trigonal Cs3NaOs2O8 (space group P-3m1) was studied in r2SCAN meta-GGA, where its effective mass of conduction electrons within the a–b plane equals 10 mₑ and its electron effective mass along the c axis equals 5.0 mₑ. Within r2SCAN meta-GGA, tetragonal TbDyCu2O2Se2 (space group P4mm) is found to have an effective mass of conduction electrons within the a–b plane of 0.24 mₑ and an electron effective mass along the c axis of 0.40 mₑ. Within r2SCAN meta-GGA, triclinic SrBi6O4(PO4)4 (space group P-1) is found to have a me* (15° from c*) of 0.71 mₑ, an effective electron mass at 16° to the [110] direction of 3.0 mₑ and an effective electron mass at 18° to the [1−10] direction of 15 mₑ. Within r2SCAN+U+rVV10, RbMoBr6 (space group C2/c) is found to have a conduction-band effective mass 3° off the bc-plane normal of 0.34 mₑ, an electron mass parallel to the b-axis of 0.52 mₑ and an electron m* at 3° relative to the c axis of 5.7 mₑ. Sr3CuSb2O9 (space group C2/m) was studied in r2SCAN meta-GGA, where its electron mass parallel to the a-axis equals 0.84 mₑ, its electron mass parallel to the b-axis equals 0.84 mₑ and its me* (⊥ ab) equals 2.2 mₑ. rhombohedral KSr3IrO6 (space group R-3c) was studied in r2SCAN meta-GGA, where its effective mass of conduction electrons within the a–b plane equals 6.0 mₑ and its electron effective mass along the c axis equals 7.4 mₑ. orthorhombic Cs2VO4H (space group Cmc2_1) was studied in r2SCAN meta-GGA, where its electron mass parallel to the a-axis equals 1.5 mₑ, its electron effective mass along the c axis equals 12 mₑ and its electron mass parallel to the b-axis equals 13 mₑ. Within r2SCAN+rVV10, monoclinic Ga6SnTe10 (space group C2) is found to have an electron mass parallel to the b-axis of 0.29 mₑ, an effective electron mass at 6° to the [101] direction of 0.49 mₑ and an effective electron mass at 25° to the [10−1] direction of 1.2 mₑ. Within r2SCAN+U, monoclinic Li4MnIrO6 (space group C2) is found to have an electron mass parallel to the b-axis of 3.0 mₑ, an effective electron mass at 10° to the [101] direction of 13 mₑ and an effective electron mass at 11° to the [10−1] direction of 20 mₑ. Within r2SCAN meta-GGA, K2CuH2F8 (space group P21/c) is found to have an electron mass parallel to the a-axis of 19 mₑ.